Compound & Space group & Case & Theory & Result \\
\hline
CoMoO4Cl & P4/nmm, no. 129 & - & HSE06 & theoretical energy band gap 2.84 eV \\
AgCu$_2$TeSe$_4$ & I-42m & - & r²SCAN+rVV10 & average partial charge on silver by Bader partitioning 0.32 e; average partial charge on copper by Bader partitioning 0.46 e; average partial charge on tellurium by Bader partitioning 0.72 e; average partial charge on selenium by Bader partitioning -0.49 e \\
ordered KLi$_2$Sb$_{0.5}$P$_{0.5}$ & Pmm2 & - & r2SCAN & E_above_hull 47 meV atom⁻¹; cohesion energy 2.41 eV atom⁻¹; density ρ 2.18 g/cm3; SOC-corrected formation energy -0.667 eV atom⁻¹ \\
C$_{16}$H$_{12}$N$_2$O$_8$PtS$_4$ & P-1 & at 2 GPa & rVV10 & frequency of the lowest Γ-point optical mode (negative values denote imaginary frequencies) 65.45 cm-1 \\